Computed values

Compound, Functional, Remark, Theoretical Tauc gap [eV], Refractive index at 633 nm
amorphous Hf73Si15Bi12 oxide, r2SCAN with HSE06's shift, a learned potential made the glass, 4.741, 2.052
non-crystalline Al-Pb-Ge-Zr-O (cation ratio Al:Pb:Ge:Zr = 46:23:16:15), r2SCAN with HSE06's shift, a learned potential made the glass, 4.155, 1.934
amorphous Hf92Sr8 oxide, r2SCAN with HSE06's shift, a learned potential made the glass, 5.507, 2.047
non-crystalline Si26Mg17.3O31.8N25, r2SCAN with HSE06's shift, a learned potential made the glass, 5.054, 1.779